Computed values

r2SCAN+rVV10 gives caesium calcium chloride (R-3m, No. 166) a unit-cell volume (hexagonal axes) of 1425 Å³ and a number of formula units Z of 9.